DFT results

crystal & symmetry & theory & total magnetic moment per atom [Bohr magnetons per atom] \\
\hline
Li3MnAsO6 & C2 & r²SCAN+U & 0.0 \\